Ba₂InGaO₅ (Cmc2₁, orthorhombic); DFT-HSE06; computed least direct gap: 3.75 eV; computed band gap with spin-orbit coupling: 3.71 eV
NaGdTe₄ (P4/nbm, tetragonal); DFT-HSE06; computed least direct gap: 0.78 eV
K3HoSi2O7 (P63/mcm); DFT-HSE06 (remark: 4f levels left out); computed least direct gap: 5.35 eV
AgAu2PS4 (I222); DFT-HSE06; computed least direct gap: 2.20 eV; computed band gap with spin-orbit coupling: 1.90 eV; computed least direct gap with spin-orbit coupling: 2.05 eV
Tl₃NdPm₂Te₆ (C2/m, monoclinic); DFT-HSE06 (remark: 4f levels left out); computed least direct gap: 1.80 eV; computed band gap with spin-orbit coupling: 0.81 eV; computed least direct gap with spin-orbit coupling: 1.63 eV
NaSrCrF₆ (P2₁/c, monoclinic); DFT-HSE06; computed least direct gap: 5.96 eV
Rb₂Pb₂USe₆ (C2/m, monoclinic); DFT-HSE06; computed least direct gap: 1.81 eV; computed band gap with spin-orbit coupling: 1.47 eV; computed least direct gap with spin-orbit coupling: 1.53 eV
OsAs₄ (C2/m, monoclinic); DFT-HSE06; computed least direct gap: 0.57 eV
ordered BeTe₀.₅Se₀.₅ (P4₁2₁2, tetragonal); DFT-HSE06; computed least direct gap: 3.31 eV
ordered SnSe₀.₅S₀.₅ (Pmn2₁, orthorhombic); DFT-HSE06; computed least direct gap: 1.39 eV; computed band gap with spin-orbit coupling: 1.01 eV; computed least direct gap with spin-orbit coupling: 1.35 eV
FrPbF5 (Imma); DFT-r2SCAN; computed least direct gap: 3.59 eV; computed band gap with spin-orbit coupling: 3.36 eV; computed least direct gap with spin-orbit coupling: 3.36 eV
C10H6O4N4 (Fmmm); r²SCAN+rVV10; computed least direct gap: 2.14 eV
CaPbBi2O6 (R3); DFT-HSE06; computed least direct gap: 3.51 eV; computed band gap with spin-orbit coupling: 3.25 eV; computed least direct gap with spin-orbit coupling: 3.32 eV
ordered Sr₀.₅Ca₀.₅O₂ (C2, monoclinic); DFT-HSE06; computed least direct gap: 5.33 eV
cubic Y₂O₃ (Ia3̄, cubic); DFT-HSE06; computed least direct gap: 5.72 eV; density: 5.05 g/cm³; vs measured: band gap = 5.6 eV (approximate value), density = 5.03 g/cm³ (cubic, theoretical density)
HgSb₄S₈ (C2/c, monoclinic); rev-vdW-DF2; computed least direct gap: 1.25 eV